Ag6(PF6)F6 (R-3) by r2SCAN meta-GGA -> E above hull 36 meV/atom, atomization energy per atom 3.34 eV/atom, electronic density of states at the Fermi level N(E_F) 0.37 per eV per atom, band-structure Sommerfeld coefficient γ_band 16.7 mJ/(mol K²), mass per unit volume 5.16 g/cc
La3AgN (Pnma) by r2SCAN+rVV10 -> E above hull 0.0 meV/atom, atomization energy per atom 4.90 eV/atom, electronic density of states at the Fermi level N(E_F) 0.62 per eV per atom, band-structure Sommerfeld coefficient γ_band 7.30 mJ/(mol K²), mass per unit volume 6.95 g/cc
Ni2GaAl3 (P-4m2) by r2SCAN meta-GGA -> E above hull 110 meV/atom, atomization energy per atom 4.24 eV/atom, electronic density of states at the Fermi level N(E_F) 0.41 per eV per atom, band-structure Sommerfeld coefficient γ_band 5.76 mJ/(mol K²), mass per unit volume 4.99 g/cc
nickel sulfarsenide (NiAsS) (P213) by r2SCAN meta-GGA -> E above hull 0.0 meV/atom, atomization energy per atom 3.87 eV/atom, electronic density of states at the Fermi level N(E_F) 0.50 per eV per atom, band-structure Sommerfeld coefficient γ_band 3.57 mJ/(mol K²), mass per unit volume 6.02 g/cc [measured: density 5.964 g/cm³ (gersdorffite, 299 K, X-ray diffraction)]
Sc2ZrRu3 (P-3m1) by r2SCAN meta-GGA -> E above hull 0.0 meV/atom, atomization energy per atom 6.10 eV/atom, electronic density of states at the Fermi level N(E_F) 0.53 per eV per atom, band-structure Sommerfeld coefficient γ_band 7.50 mJ/(mol K²), mass per unit volume 8.09 g/cc
LaPd4In2Sn (R-3m) by r2SCAN meta-GGA -> E above hull 111 meV/atom, atomization energy per atom 4.19 eV/atom, electronic density of states at the Fermi level N(E_F) 0.49 per eV per atom, band-structure Sommerfeld coefficient γ_band 9.28 mJ/(mol K²), mass per unit volume 9.28 g/cc, formation energy with SOC -0.636 eV/atom
PrGdOs2P2O2 (P4mm) by r2SCAN meta-GGA (remark: 4f levels left out) -> E above hull 1 meV/atom, electronic density of states at the Fermi level N(E_F) 0.19 per eV per atom, band-structure Sommerfeld coefficient γ_band 3.52 mJ/(mol K²), mass per unit volume 9.66 g/cc, net magnetisation (Pr-4f moments not included) 0.00 μB per formula unit
CaZn6Al (P4/mmm) by r2SCAN meta-GGA -> E above hull 134 meV/atom, atomization energy per atom 1.93 eV/atom, electronic density of states at the Fermi level N(E_F) 0.34 per eV per atom, band-structure Sommerfeld coefficient γ_band 6.40 mJ/(mol K²), mass per unit volume 5.26 g/cc
YZrCu4 (P4/mmm) by r2SCAN meta-GGA -> E above hull 87 meV/atom, atomization energy per atom 4.36 eV/atom, electronic density of states at the Fermi level N(E_F) 0.32 per eV per atom, band-structure Sommerfeld coefficient γ_band 4.56 mJ/(mol K²), mass per unit volume 7.38 g/cc
Yb2RhIrO6 (C2/m) by r2SCAN meta-GGA -> E above hull 53 meV/atom, atomization energy per atom 5.52 eV/atom, electronic density of states at the Fermi level N(E_F) 0.74 per eV per atom, band-structure Sommerfeld coefficient γ_band 17.3 mJ/(mol K²), mass per unit volume 11.06 g/cc, formation energy with SOC -2.177 eV/atom
Ta4Ir (I4/m) by r2SCAN meta-GGA -> E above hull 94 meV/atom, atomization energy per atom 8.13 eV/atom, electronic density of states at the Fermi level N(E_F) 0.55 per eV per atom, band-structure Sommerfeld coefficient γ_band 6.45 mJ/(mol K²), mass per unit volume 17.79 g/cc, formation energy with SOC -0.354 eV/atom
Sc3PdZn3Ge2 (P-62m) by r2SCAN meta-GGA -> E above hull 0.0 meV/atom, atomization energy per atom 3.92 eV/atom, electronic density of states at the Fermi level N(E_F) 0.34 per eV per atom, band-structure Sommerfeld coefficient γ_band 7.20 mJ/(mol K²), mass per unit volume 6.27 g/cc
SeBr2Cl3F6 (C2/m) by r2SCAN+rVV10 -> E above hull 106 meV/atom, atomization energy per atom 2.25 eV/atom, electronic density of states at the Fermi level N(E_F) 0.11 per eV per atom, band-structure Sommerfeld coefficient γ_band 3.1 mJ/(mol K²), mass per unit volume 2.85 g/cc
ZrTaNb2 (Fm-3m) by r2SCAN meta-GGA -> E above hull 96 meV/atom, atomization energy per atom 6.53 eV/atom, electronic density of states at the Fermi level N(E_F) 1.68 per eV per atom, band-structure Sommerfeld coefficient γ_band 15.88 mJ/(mol K²), mass per unit volume 9.99 g/cc, formation energy with SOC 0.091 eV/atom
FeOsZn (P4/nmm) by r2SCAN meta-GGA -> E above hull 122 meV/atom, atomization energy per atom 4.66 eV/atom, electronic density of states at the Fermi level N(E_F) 0.40 per eV per atom, band-structure Sommerfeld coefficient γ_band 2.82 mJ/(mol K²), mass per unit volume 12.83 g/cc, formation energy with SOC 0.089 eV/atom
CsCuScS3 (Cmcm) by r2SCAN meta-GGA -> E above hull 22 meV/atom, atomization energy per atom 4.33 eV/atom, electronic density of states at the Fermi level N(E_F) 0.49 per eV per atom, band-structure Sommerfeld coefficient γ_band 6.96 mJ/(mol K²), mass per unit volume 3.82 g/cc